Simulation summary

SrMnP (P4/nmm) by r²SCAN+rVV10 → total magnetic moment per atom 0.00 μB per atom
Li4YPu3S8 (R-3m) by DFT (r2SCAN) → total magnetic moment per atom 0.94 μB per atom